Q: What does r2SCAN + SOC give for the copper chromium telluride Cu2CrTe4 (P-42m)?
A: The magnetocrystalline anisotropy K is 3.45 MJ/m³ and the MCA energy is 4.0 meV per magnetic atom.